Simulation summary

Formula	Symmetry	Method	Magnetic moment per atom [μB/atom]
LaAgAs2	P4/nmm	r2SCAN+rVV10	0.00
FeCrO2(OH)2	P21/c	r2SCAN+rVV10	0.00
CaMgZrO4	Pmc21	DFT-r2SCAN	0.00
CsLuZn3Te5	R3m	DFT-r2SCAN	0.00